Ti3Pd4 (I4/mmm)
functional: PET-OMat-S (machine-learned potential)
remark: doubtful: the cell is unstable against strain in DFT
Voigt–Reuss–Hill shear modulus: 46.33 GPa
Hill-averaged Young's modulus: 125.7 GPa
second-order elastic constant C11: 172.6 GPa
second-order elastic constant C12: 143.9 GPa
second-order elastic constant C13: 119.7 GPa
second-order elastic constant C33: 198.6 GPa

VPd6Bi (P4/mmm)
functional: DFT-r2SCAN
calculated E_g: 0.00 eV